DFT results

Mg2CrO4 (space group No. 15) by r2SCAN+U shifted to the HSE06 gap -> theoretical absorption onset relative to the band gap 0.16 eV, optical absorption edge at 10 μm⁻¹ (direct transitions only) 2.78 eV, α_dir(589 nm) 0.00 per μm, ideal solar conversion efficiency of a 0.5 micron thick PV cell without phonon-assisted absorption 10.8 %
ZnNb2B6 (space group No. 191) by PET-OMat-S (machine-learned potential) -> lowest zone-centre optic mode frequency (negative when imaginary) 96.95 1/cm
1L-PtS2 on an Ag (111) electrode by r2SCAN+rVV10 with HSE06 band edges (remark: this method failed a lab check: a barrier's change between two contacts, against spectra) -> Schottky barrier to the conduction band 0.794 eV, Schottky barrier to the valence band 1.86 eV
ZnBeTe2 (space group No. 31), CB electrons by r2SCAN+SOC -> absolute Seebeck coefficient S(T = 300 K) at doping level N = 1e+18 cm⁻³ -448 μV K⁻¹, absolute Seebeck coefficient S(T = 300 K) at doping level N = 1e+19 cm⁻³ -254 μV K⁻¹, absolute Seebeck coefficient S(T = 300 K) at doping level N = 1e+20 cm⁻³ -112 μV K⁻¹, absolute Seebeck coefficient S(T = 300 K) at doping level N = 1e+21 cm⁻³ -54 μV K⁻¹